DFT results

1. auricupride (Cu₃Au): DFT (PBE) unit cell volume 54.09 Å³, number of formula units Z 1
2. Y₂PI₂ (space group R3̄m): r2SCAN+rVV10 unit cell volume (hexagonal axes) 457.0 Å³, number of formula units Z 3
3. Hf8C4N3 (space group C2/m): r2SCAN+rVV10 unit cell volume 383.4 Å³, number of formula units Z 2, volume per atom 12.78 Å³
4. Sn₂BiScSe₂S₃ (space group Cm): DFT (r2SCAN) unit cell volume (18 atoms) 483.7 Å³
5. CuPdP (space group P4/nmm): DFT (r2SCAN) unit cell volume (Z = 2) 81.62 Å³, volume per atom 13.60 Å³
6. CaCd2As2 (space group P-3m1): HSEsol unit cell volume 117.4 Å³, number of atoms in the cell 5
7. ZrTa (space group P4/mmm): PET-OMat-S (machine-learned potential) unit cell volume (Z = 1) 41.19 Å³, volume per atom 20.59 Å³
8. Ga₅AlN₆ (space group P3m1): DFT (r2SCAN) unit cell volume 134.5 Å³, number of formula units Z 1, volume per atom 11.21 Å³
9. (NO2)8Mo(AsF6)7F6 (space group P-1): r2SCAN+rVV10 unit cell volume (80 atoms) 968.0 Å³, volume per atom 12.10 Å³
10. Li6SbAs (space group Amm2): DFT (r2SCAN) unit cell volume 860.7 Å³, number of formula units Z 6
11. W₃Ru (space group Fm3̄m): r2SCAN+rVV10 unit cell volume (16 atoms) 246.2 Å³
12. PbPo (space group P6₃/mmc): r2SCAN+rVV10 unit cell volume (Z = 2) 146.2 Å³
13. Y2PdAg (space group Fm-3m): HSEsol unit cell volume (16 atoms) 351.9 Å³
14. Hf₂Nb₄CN₅ (space group P3m1): PET-MAD-S 1.6 (machine-learned potential) unit cell volume (Z = 1) 134.8 Å³
15. CuCdSeI (space group Pna2₁): r2SCAN+rVV10 unit cell volume 443.4 Å³, number of atoms in the cell 16
16. GaScAs₂ (space group R3m): PET-OMAD-S+D3(BJ) (machine-learned potential) unit cell volume (hexagonal axes) 292.4 Å³, number of formula units Z 3
17. BNbO4 (space group F-43m): BLYP unit cell volume 454.0 Å³, number of formula units Z 4
18. IrSiTe₃ (space group R3̄): r2SCAN+rVV10 unit cell volume (hexagonal axes) 798.9 Å³, number of atoms in the cell 30, volume per atom 26.63 Å³
19. Ga₃PO₇ (space group R3m): DFT (PBEsol) unit cell volume (hexagonal axes, 33 atoms) 366.5 Å³
20. Li4RhTiO6 (space group C2): DFT (r2SCAN) unit cell volume 211.7 Å³, number of formula units Z 2, volume per atom 8.820 Å³
21. InAlAsSb (space group Pmm2): PET-MAD-S 1.6 (machine-learned potential) unit cell volume 114.8 Å³, number of formula units Z 1
22. BaZrO₃ (space group Imma): DFT (r2SCAN) unit cell volume 297.4 Å³, number of formula units Z 4
23. NaCu₉Ge₄ (space group I4/mcm): DFT (r2SCAN) unit cell volume (56 atoms) 791.8 Å³
24. NbP (space group P6₃/mmc): DFT (r2SCAN) unit cell volume (Z = 2) 63.88 Å³